First-principles data

Formula, Space group, Case, Theory, Remark, Formation energy [eV]
Ca2Pd3Sn2, R3m, "neutral Sn vacancy (11-fold site), 28-atom cell, from the pure elements", PBEsol, -, 1.62
Ta4SrO11, P6_322, "neutral Ta-site vacancy, 6g site at (0.64, 0, 0), under Ta-rich conditions", r2SCAN, -, 15.17
TaSnTiS6, Cm, "neutral S-site vacancy (next to 1 Ta and 2 Ti), 27 atoms per supercell, pure elements as reference", r2SCAN, doubtful: it includes the strain energy of another functional's geometry, 2.55
Bi4Al7CrO18, P2, "neutral O vacancy, O-rich", r2SCAN, -, 4.66
HfCuSi2, P4/nmm, "neutral Hf vacancy, Hf-rich", r2SCAN, -, 4.49
TaSbO5, C2, "neutral O-site vacancy, oxygen-rich environment", HSE06, -, 2.56
IrMo3Ta4, Pmmm, "neutral Ta-site vacancy (next to 8 Mo), 32 atoms per supercell, pure elements as reference", r2SCAN+SOC, -, 5.32
CrFeRh14, P4/mmm, "neutral Rh vacancy (site 2 of 5), 32-atom cell, from the pure elements", SevenNet-0 (machine-learned potential), -, 0.79
EuAg4In8, C2/m, "neutral In vacancy (site 3 of 4), 26-atom cell, from the pure elements", PBEsol, -, 0.16
BiCuBa2O6, I4/mmm, "neutral O-site vacancy (site 1 of 2), 40 atoms per supercell, pure elements as reference", rMS-RPBEl, doubtful: it includes the strain energy of another functional's geometry, 0.14
TiVInC, P63mc, "neutral C vacancy, 32-atom cell, from the pure elements", PBEsol, -, 3.43
Al2Ta3C, P4_132, "neutral Ta-site vacancy, tantalum-rich environment", r2SCAN, -, 3.80